Compound & Space group & Functional & Result \\
\hline
LiH & Fm$\bar{3}$m & optB86b-vdW & unit-cell volume (Z = 4) 64.56 Å³ \\
SrB$_2$O$_3$(OH)$_2$ & Cm & r2SCAN+rVV10 & unit-cell volume (Z = 2) 198.0 Å³; volume per atom 9.900 Å³ \\